Simulation summary

formula, space group, case, functional, remark, defect formation energy [eV], expt.
ZnSc4N2S, "P-6m2, no. 187", "neutral S vacancy defect, S-rich", r2SCAN, -, 4.20, -
Zr2Cr4Si5, Ibam, "neutral Zr vacancy, Zr-rich", r2SCAN, -, 2.94, -
Ni, "Fm-3m, no. 225", "neutral vacancy, 27-atom supercell, elemental reference states", PBEsol, -, 1.74, "Ni (fcc, Fm-3m): vacancy formation energy = 1.63 eV (quenching)"
Au4AgZn2Al, "R-3m, no. 166", "neutral Au vacancy defect (8-fold site), 32-atom supercell, elemental reference states", BEEF-vdW, doubtful: it includes the strain energy of another functional's geometry, 0.20, -
Cu4ZrTe4, "I-42m, no. 121", "neutral Cu vacancy defect, Cu-rich", r2SCAN, -, 0.33, -
ordered W0.75Mo0.25C, "P-6m2, no. 187", "neutral Mo vacancy defect, 32-atom supercell, elemental reference states", optPBE-vdW, -, 5.78, -
Ti4SiC2, "Cmcm, no. 63", "neutral C vacancy defect, C-rich", r2SCAN, -, 2.52, -
ordered InP0.875As0.125, "Pmmm, no. 47", "neutral In vacancy defect (site 3 of 4), 32-atom supercell, elemental reference states", OFR2, doubtful: it includes the strain energy of another functional's geometry, 2.18, -